Calculated properties

| Crystal | Space group | Method | Result |
|---|---|---|---|
| Ga7InMg4Te16 | P-4, tetragonal | r2SCAN | shear modulus of elasticity 16 GPa; Young modulus 40 GPa |
| FeLaMnP2 | I-4m2, tetragonal | r2SCAN | shear modulus of elasticity 47.6 GPa; Young modulus 119 GPa; Poisson's coefficient ν 0.25; ρ_calc 5.93 g/cm3; inverse volume compressibility 77.6 GPa; elastic anisotropy (universal index) 0.81 |
| Fe4CoB2P | I4/mcm | r2SCAN | shear modulus of elasticity 99.1 GPa; Young modulus 254 GPa; Poisson's coefficient ν 0.28; ρ_calc 7.35 g/cm3; inverse volume compressibility 193 GPa; elastic anisotropy (universal index) 0.69 |
| Hf2Nb2TaTi4 | P-1, triclinic | r2SCAN | shear modulus of elasticity 45.0 GPa; Young modulus 121 GPa; Poisson's coefficient ν 0.34; ρ_calc 8.99 g/cm3; inverse volume compressibility 130 GPa; elastic anisotropy (universal index) 1.2 |